Calculated properties

crystal; space group; system; method; result
Cu6Zn6Sn; Immm; tin-119 Mössbauer spectra; r²SCAN; "δ(Sn) relative to CaSnO3 or SnO2 2.44 mm/s; Sn quadrupole splitting -0.22 mm/s; electric field gradient Vzz at Sn 2.66 ×10²¹ V/m²; (Vxx − Vyy)/Vzz at the Sn site 0.27"
CuSnF6; P-1; tin-119 Mössbauer spectra; r²SCAN; "δ(Sn) relative to CaSnO3 or SnO2 -0.28 mm/s; Sn quadrupole splitting 0.83 mm/s; electric field gradient Vzz at Sn -10.0 ×10²¹ V/m²; (Vxx − Vyy)/Vzz at the Sn site 0.08"
Sc4SnGeC; Cmcm; tin-119 Mössbauer spectra; r²SCAN; "δ(Sn) relative to CaSnO3 or SnO2 1.77 mm/s; Sn quadrupole splitting 0.51 mm/s; electric field gradient Vzz at Sn -6.17 ×10²¹ V/m²; (Vxx − Vyy)/Vzz at the Sn site 0.03"
CmPt2Sn; P6_3/mmc; tin-119 Mössbauer spectra; r²SCAN; "δ(Sn) relative to CaSnO3 or SnO2 1.56 mm/s; Sn quadrupole splitting -1.29 mm/s; electric field gradient Vzz at Sn 15.5 ×10²¹ V/m²; (Vxx − Vyy)/Vzz at the Sn site 0.00"
CaRh2Sn; Fm-3m; tin-119 Mössbauer spectra; r²SCAN; "δ(Sn) relative to CaSnO3 or SnO2 1.52 mm/s; Sn quadrupole splitting 0.00 mm/s"
Au4InSnSb2; I4/mmm; 119Sn Mössbauer spectrum; r²SCAN; "δ(Sn) relative to CaSnO3 or SnO2 2.42 mm/s; Sn quadrupole splitting -0.78 mm/s; electric field gradient Vzz at Sn 9.44 ×10²¹ V/m²; (Vxx − Vyy)/Vzz at the Sn site 0.00"
ordered Ni3Sn0.5Si0.5; P4/mmm; tin-119 Mössbauer spectra; r²SCAN; "δ(Sn) relative to CaSnO3 or SnO2 1.45 mm/s; Sn quadrupole splitting -0.29 mm/s; electric field gradient Vzz at Sn 3.54 ×10²¹ V/m²; (Vxx − Vyy)/Vzz at the Sn site 0.00"
Hf3Zr2Sn; Cmmm; tin-119 Mössbauer spectra; r²SCAN; "δ(Sn) relative to CaSnO3 or SnO2 1.45 mm/s; Sn quadrupole splitting -0.12 mm/s; electric field gradient Vzz at Sn 1.36 ×10²¹ V/m²; (Vxx − Vyy)/Vzz at the Sn site 0.38"